Simulation summary

Boltzmann equation in r2SCAN, with Rb's mass set to 39.1 gives monoclinic Rb2GaAlSn4 (Cc, no. 9) (temperature: 300, mass of: Rb, mass: 39.1) an average lattice thermal conductivity at room temperature (BTE, r2SCAN) with the atomic mass of one element changed of 0.64 W/mK, a phonon thermal conductivity κ_ph in the highest-κ direction at room temperature, from the Boltzmann equation with r2SCAN and a modified mass for one element of 0.72 W/mK, a lattice thermal conductivity along the least conductive direction at room temperature (BTE, r2SCAN, one element's atomic mass modified) of 0.53 W/mK, a κ_L,max/κ_L,min at room temperature (r²SCAN, BTE, mass of one element modified) of 1.37, a mean phonon thermal conductivity of the isotopically pure crystal at room temperature from the Boltzmann transport equation in r2SCAN, with the mass of one element altered of 0.64 W/mK and a mean phonon Γ/ω at room temperature (r2SCAN BTE, atomic mass of one species altered) of 5.06 %. Boltzmann equation in r2SCAN+rVV10, with Hg's mass set to 24.3 predicts that Hg2ZnS3 (Cmc21) (temperature: 300, mass of: Hg, mass: 24.3) has an average lattice thermal conductivity at room temperature (BTE, r2SCAN) with the atomic mass of one element changed of 1.92 W/mK, a phonon thermal conductivity κ_ph in the highest-κ direction at room temperature, from the Boltzmann equation with r2SCAN and a modified mass for one element of 2.06 W/mK, a lattice thermal conductivity along the least conductive direction at room temperature (BTE, r2SCAN, one element's atomic mass modified) of 1.82 W/mK, a κ_L,max/κ_L,min at room temperature (r²SCAN, BTE, mass of one element modified) of 1.13, a mean phonon thermal conductivity of the isotopically pure crystal at room temperature from the Boltzmann transport equation in r2SCAN, with the mass of one element altered of 1.92 W/mK and a mean phonon Γ/ω at room temperature (r2SCAN BTE, atomic mass of one species altered) of 7.87 %. Boltzmann equation in r2SCAN, with Ba's mass set to 28 predicts that BaSiN2 (Cmce) (temperature: 300, mass of: Ba, mass: 28.0) has an average lattice thermal conductivity at room temperature (BTE, r2SCAN) with the atomic mass of one element changed of 10.18 W/mK, a phonon thermal conductivity κ_ph in the highest-κ direction at room temperature, from the Boltzmann equation with r2SCAN and a modified mass for one element of 13.28 W/mK, a lattice thermal conductivity along the least conductive direction at room temperature (BTE, r2SCAN, one element's atomic mass modified) of 5.74 W/mK, a κ_L,max/κ_L,min at room temperature (r²SCAN, BTE, mass of one element modified) of 2.31, a mean phonon thermal conductivity of the isotopically pure crystal at room temperature from the Boltzmann transport equation in r2SCAN, with the mass of one element altered of 10.23 W/mK and a mean phonon Γ/ω at room temperature (r2SCAN BTE, atomic mass of one species altered) of 1.07 %. Boltzmann equation in r2SCAN, with Zn's mass set to 24.3 gives ilmenite-type zinc metagermanate (R-3, no. 148) (temperature: 300, grain: 20, mass of: Zn, mass: 24.3) an average lattice thermal conductivity at room temperature (BTE, r2SCAN) with the atomic mass of one element changed of 12.29 W/mK, a phonon thermal conductivity κ_ph in the highest-κ direction at room temperature, from the Boltzmann equation with r2SCAN and a modified mass for one element of 13.97 W/mK, a lattice thermal conductivity along the least conductive direction at room temperature (BTE, r2SCAN, one element's atomic mass modified) of 8.95 W/mK, a κ_L,max/κ_L,min at room temperature (r²SCAN, BTE, mass of one element modified) of 1.56, a mean phonon thermal conductivity of the isotopically pure crystal at room temperature from the Boltzmann transport equation in r2SCAN, with the mass of one element altered of 12.49 W/mK and a mean phonon Γ/ω at room temperature (r2SCAN BTE, atomic mass of one species altered) of 1.70 %.